First-principles data

Si0.58Sr0.23Ta0.19O1.865 glass by HSE06 hybrid DFT (remark: a learned potential made the glass) → calculated Eg (with band tails) 5.279 eV
tetragonal strontium manganese nickel phosphide SrMnNiP2 (#119) by HSE06 hybrid DFT → calculated spin-resolved band gap (one channel) 1.10 eV
BaSrCaWO6 (P222) by r2SCAN meta-GGA → W–O nearest-neighbor distance 1.91 angstrom, Ca–O nearest-neighbor distance 2.27 angstrom, Sr–O nearest-neighbor distance 2.55 angstrom, Ba–O nearest-neighbor distance 2.72 angstrom
MgZrN2 (R-3m), at 5 GPa by DFT (PBEsol) → lowest optical phonon frequency at Γ (imaginary shown as negative) 182.9 cm⁻¹, ⟨ε∞⟩ 8.892, orientation-averaged phonon thermal conductivity at room temperature 21.43 W/(m·K), in-plane (⊥ c) lattice thermal conductivity at room temperature 24.51 W/(m·K), lattice contribution to the c-axis thermal conductivity at room temperature 15.28 W/(m·K), κl,avg (300 K, no isotope scattering) 22.51 W/(m·K)